Calculated properties

Task: estimate the r2SCAN+rVV10 result for O5RbTaTi in Pnma (temperature: 300).
Answer: phonon thermal conductivity along the c axis at 300 K from r2SCAN Boltzmann transport calculations 1.17 W/(m·K)

Q: What does HSE give for dithallium telluride (Tl2Te) in C2/c?
A: The ΔE_f is -0.34 eV atom⁻¹.
Measurements on it find a formation enthalpy of -92 kJ/mol, or -0.318 eV/atom (298 K).

Q: What does r²SCAN give for Ba(ClO3)2·H2O in C2/c?
A: The vibrational free energy F_vib at T = 50 K is 112 meV atom⁻¹, the vibrational free energy F_vib at T = 100 K is 109 meV atom⁻¹, the vibrational free energy F_vib at T = 200 K is 96 meV atom⁻¹, the vibrational free energy F_vib at T = 298 K is 77 meV atom⁻¹, the vibrational free energy F_vib at T = 600 K is -14 meV atom⁻¹ and the vibrational free energy F_vib at T = 1000 K is -185 meV atom⁻¹.

Task: estimate the HSE result for C2H2KN9 in P21/c.
Answer: theoretical lowest direct bandgap 4.90 eV and theoretical band gap in the presence of spin-orbit coupling 4.87 eV

Task: estimate the r2SCAN+rVV10 result for Br2ClCu2Tl in Cmcm.
Answer: per-atom electron population of the occupied Tl(6s) states 2.0, occupied Tl 6s band center relative to the valence band maximum -4.71 eV, per-atom electron population of the occupied Tl(6p) states 0.8, per-atom electron population of the occupied Cu(3d) states 9.8, occupied Cu 3d band center relative to the valence band maximum -1.06 eV and per-atom electron population of the occupied Br(4p) states 5.4

Q: What does r2SCAN+rVV10 give for the BAs (110)/orthorhombic BaTiO3 (100) interface, coincidence cell 3?
A: The work of separation W_sep is 0.750 J m⁻², the shortest distance across the interface is 1.39 Å and the interface dipole potential is 0.612 eV.

Task: estimate the r²SCAN result for an O vacancy defect (Vac_O) in N40O20Si40 glass (site average at E_F = E_v, μ from the O2 molecule) (remark: the same calculation in HSE06 failed its lab check in oxides; a learned potential made the glass).
Answer: defect formation enthalpy in charge state 0 5.33 eV

Task: estimate the r²SCAN result for Al2Ga3Sr3 in Cmcm.
Answer: per-atom electron population of the occupied Ga(4s) states 1.3, occupied Ga 4s band centre relative to E_F -6.05 eV, per-atom electron population of the occupied Ga(4p) states 2.7, occupied Ga 4p band centre relative to E_F -1.86 eV, per-atom electron population of the occupied Al(3p) states 2.4 and occupied Al 3p band centre relative to E_F -2.55 eV

Task: estimate the r2SCAN+D4 result for Ag3In2GaO6 in C2/m (remark: doubtful).
Answer: average high-frequency dielectric constant 5.271 and directionally averaged long-wavelength refractive index 2.296

Q: What does SevenNet-l3i5 (machine-learned potential) give for NbPt4 in I4/m?
A: The mean atomic volume is 16.0 Å^3/atom.

Q: What does r²SCAN give for Ni2IrPdAl4 in R-3m?
A: The unscreened Drude plasma frequency ħω_p is 5.26 eV, the minimum Drude plasma frequency over polarization directions is 4.78 eV, the lowest-energy plasmon is 19.78 eV, the plasmonic figure of merit −ε′/ε″ at 633 nm is 0.69, the solar absorptance of an opaque sample is 37 % and the daylight transmission at 10 nm thickness is 49 %.

Q: What does r2SCAN+rVV10 give for Cs3Se6Sr2U in C2/m?
A: The density-of-states mass of conduction electrons is 7.1 m0, the effective DOS N_c (T = 300 K) is 4.7e+20 cm⁻³, the energy difference from the first conduction band to the next with the same spin is 0.00 eV, the valence-band density-of-states effective mass is 20 m0, the N_v at 300 K is 2.3e+21 cm⁻³ and the ΔE to next VB (same spin) is 0.22 eV.

Q: What does r2SCAN+U+rVV10 give for Cl7MoOSe in P-1?
A: The shortest Mo–O bond length is 1.65 Å, the shortest Se–Cl bond length is 2.17 Å and the shortest Mo–Cl bond length is 2.32 Å.

Task: estimate the r²SCAN result for YMg2Pd4Zn in R-3m.
Answer: reflectance (λ = 450 nm) 43 %, reflectance (λ = 550 nm) 59 %, reflectance (λ = 633 nm) 65 % and reflectance (λ = 650 nm) 65 %

Q: What does optB88-vdW give for Ba2CaF6 in Immm (remark: doubtful)?
A: The hole effective mass m_h* harmonically averaged over directions is 5.279 m0.

Q: What does r2SCAN+rVV10 give for C12H8O4Pb in C2/c?
A: The stiffness coefficient c11 is 71.4 GPa, the stiffness coefficient c12 is 30.7 GPa, the stiffness coefficient c13 is 14.1 GPa, the stiffness coefficient c22 is 29.4 GPa, the stiffness coefficient c23 is 10.1 GPa and the stiffness coefficient c33 is 26.7 GPa.